We ran DFT (LDA) on CdSe3Te3Zn5 [Cm] and found that its volume of the conventional unit cell is 606.4 Å³ and its number of atoms in the cell is 24. We ran DFT-r2SCAN on O3ScTi [R3m] and found that its cell volume V (hexagonal axes) is 179.5 Å³, its number of atoms in the cell is 15 and its volume per atom is 11.97 Å³. When POCl3 [Pnma] is calculated with r2SCAN+D4, the unit-cell volume is 483.4 Å³, the number of formula units Z is 4 and the volume per atom is 24.17 Å³. When Pt10CdSbSi2 [I4/mmm] is calculated with DFT-r2SCAN, the cell volume V is 446.0 Å³, the number of formula units Z is 2 and the volume per atom is 15.93 Å³. We ran DFT-PBE on AsBa2NbO6 [P4/mmm] and found that its volume of the unit cell (Z = 1) is 145.1 Å³. We ran r2SCAN+rVV10 on GaNi3P3 [Imm2] and found that its volume of the unit cell is 212.5 Å³ and its number of formula units Z is 2. We ran DFT-PBE on Al4GaN6Sc [P3m1] and found that its unit cell volume is 137.5 Å³, its number of atoms in the cell is 12 and its volume per atom is 11.46 Å³. We ran r2SCAN+U on MoO(SO4) [P-1] and found that its volume of the conventional unit cell (14 atoms) is 175.8 Å³. When Cd2Mg2S2SeTe [Pm] is calculated with DFT-PBEsol, the unit-cell volume is 428.7 Å³ and the number of atoms in the cell is 16. When Rh4Co [C2/m] is calculated with PET-OMat-S (machine-learned potential), the conventional cell volume is 135.4 Å³ and the number of formula units Z is 2. When Ga2SbSn [I-42d] is calculated with r2SCAN+rVV10, the conventional cell volume is 457.4 Å³ and the number of formula units Z is 4. When Cs2F12Fe3Zn [C2/m] is calculated with r2SCAN+U, the unit-cell volume is 573.5 Å³, the number of atoms in the cell is 36 and the volume per atom is 15.93 Å³.